Simulation summary

Within r²SCAN+rVV10, CsAg2InCl6 [R3] is found to have a mean Bader charge (Cs) of 0.87 e, a mean Bader charge (Ag) of 0.62 e, a mean Bader charge (In) of 1.73 e and a mean Bader charge (Cl) of -0.64 e.
Eu2Mg(BO3)2 [C2/m] was studied in r²SCAN, where its mean Bader charge (Eu) equals 1.60 e, its mean Bader charge (Mg) equals 1.77 e, its mean Bader charge (B) equals 2.39 e and its mean Bader charge (O) equals -1.62 e.